First-principles data

Calculations on Ag₂Y₃Ge₄ in C2/m with DFT-r2SCAN yield a PDOS(E_F) of yttrium 4d orbitals per eV per atom of Y of 0.63, a PDOS(E_F) of silver 4d orbitals per eV per atom of Ag of 0.047, a PDOS(E_F) of germanium 4s orbitals per eV per atom of Ge of 0.022 and a PDOS(E_F) of germanium 4p orbitals per eV per atom of Ge of 0.14. Calculations on SrAg2Al2 in P4/nmm with DFT-r2SCAN yield a PDOS(E_F) of strontium 4d orbitals per eV per atom of Sr of 0.58, a PDOS(E_F) of silver 4d orbitals per eV per atom of Ag of 0.064 and a PDOS(E_F) of aluminum 3p orbitals per eV per atom of Al of 0.63. Calculations on Pd8Sb2As in C2/m with DFT-r2SCAN yield a PDOS(E_F) of palladium 4d orbitals per eV per atom of Pd of 0.21, a PDOS(E_F) of antimony 5s orbitals per eV per atom of Sb of 0.054, a PDOS(E_F) of antimony 5p orbitals per eV per atom of Sb of 0.38, a PDOS(E_F) of arsenic 4s orbitals per eV per atom of As of 0.073 and a PDOS(E_F) of arsenic 4p orbitals per eV per atom of As of 0.31. With r2SCAN+rVV10, we obtain for Bi₄CaSr₅ in C2/m a PDOS(E_F) of strontium 4d orbitals per eV per atom of Sr of 0.008, a PDOS(E_F) of calcium 3d orbitals per eV per atom of Ca of 0.005, a PDOS(E_F) of bismuth 6s orbitals per eV per atom of Bi of 0.001 and a PDOS(E_F) of bismuth 6p orbitals per eV per atom of Bi of 0.031. Calculations on La3Au2Al7 in R-3m with DFT-r2SCAN yield a PDOS(E_F) of lanthanum 5d orbitals per eV per atom of La of 0.77, a PDOS(E_F) of lanthanum 4f orbitals per eV per atom of La of 0.076, a PDOS(E_F) of gold 5d orbitals per eV per atom of Au of 0.066 and a PDOS(E_F) of aluminum 3p orbitals per eV per atom of Al of 0.28. Calculations on Ni₆AsTe₂ in I4mm with DFT-r2SCAN yield a PDOS(E_F) of nickel 3d orbitals per eV per atom of Ni of 0.64, a PDOS(E_F) of arsenic 4s orbitals per eV per atom of As of 0.043, a PDOS(E_F) of arsenic 4p orbitals per eV per atom of As of 0.37, a PDOS(E_F) of tellurium 5s orbitals per eV per atom of Te of 0.026 and a PDOS(E_F) of tellurium 5p orbitals per eV per atom of Te of 0.39. Calculations on ZnRuLa₂C in P4/mmm with DFT-r2SCAN yield a PDOS(E_F) of lanthanum 5d orbitals per eV per atom of La of 0.55, a PDOS(E_F) of lanthanum 4f orbitals per eV per atom of La of 0.062, a PDOS(E_F) of ruthenium 4d orbitals per eV per atom of Ru of 0.41, a PDOS(E_F) of zinc 3d orbitals per eV per atom of Zn of 0.007 and a PDOS(E_F) of carbon 2p orbitals per eV per atom of C of 0.079. With DFT-r2SCAN, we obtain for SnNiCeH in Pnma a PDOS(E_F) of cerium 5d orbitals per eV per atom of Ce of 0.54, a PDOS(E_F) of cerium 4f orbitals per eV per atom of Ce of 0.72, a PDOS(E_F) of nickel 3d orbitals per eV per atom of Ni of 0.44, a PDOS(E_F) of tin 5s orbitals per eV per atom of Sn of 0.023, a PDOS(E_F) of tin 5p orbitals per eV per atom of Sn of 0.29 and a PDOS(E_F) of hydrogen 1s orbitals per eV per atom of H of 0.022. With DFT-r2SCAN, we obtain for ZrCoZn2 in Pmmn a PDOS(E_F) of zirconium 4d orbitals per eV per atom of Zr of 0.93, a PDOS(E_F) of cobalt 3d orbitals per eV per atom of Co of 0.67 and a PDOS(E_F) of zinc 3d orbitals per eV per atom of Zn of 0.014. Calculations on In₂RuNi in P4/mmm with DFT-r2SCAN yield a PDOS(E_F) of nickel 3d orbitals per eV per atom of Ni of 0.55, a PDOS(E_F) of ruthenium 4d orbitals per eV per atom of Ru of 0.72, a PDOS(E_F) of indium 5s orbitals per eV per atom of In of 0.015 and a PDOS(E_F) of indium 5p orbitals per eV per atom of In of 0.18. Calculations on IrCeH₃ in Cmcm with DFT-r2SCAN yield a PDOS(E_F) of cerium 5d orbitals per eV per atom of Ce of 0.18, a PDOS(E_F) of cerium 4f orbitals per eV per atom of Ce of 0.60, a PDOS(E_F) of iridium 5d orbitals per eV per atom of Ir of 0.19 and a PDOS(E_F) of hydrogen 1s orbitals per eV per atom of H of 0.016. Calculations on Al₅Ir₆V in Immm with DFT-r2SCAN yield a PDOS(E_F) of vanadium 3d orbitals per eV per atom of V of 0.33, a PDOS(E_F) of iridium 5d orbitals per eV per atom of Ir of 0.22 and a PDOS(E_F) of aluminum 3p orbitals per eV per atom of Al of 0.032. With r2SCAN+rVV10, we obtain for Sr₂As₃ in Pnna a PDOS(E_F) of strontium 4d orbitals per eV per atom of Sr of 0.12, a PDOS(E_F) of arsenic 4s orbitals per eV per atom of As of 0.029 and a PDOS(E_F) of arsenic 4p orbitals per eV per atom of As of 0.28. With DFT-r2SCAN, we obtain for Al₂ZrSc in P4/mmm a PDOS(E_F) of scandium 3d orbitals per eV per atom of Sc of 1.16, a PDOS(E_F) of zirconium 4d orbitals per eV per atom of Zr of 0.99 and a PDOS(E_F) of aluminum 3p orbitals per eV per atom of Al of 0.28. With DFT-r2SCAN, we obtain for τ-Ni₂₀Hf₃B₆ a PDOS(E_F) of hafnium 5d orbitals per eV per atom of Hf of 0.61, a PDOS(E_F) of nickel 3d orbitals per eV per atom of Ni of 0.64 and a PDOS(E_F) of boron 2p orbitals per eV per atom of B of 0.34. With DFT-r2SCAN, we obtain for chromium sesquiselenide in P1̄ a PDOS(E_F) of chromium 3d orbitals per eV per atom of Cr of 0.043 and a PDOS(E_F) of selenium 4p orbitals per eV per atom of Se of 0.049.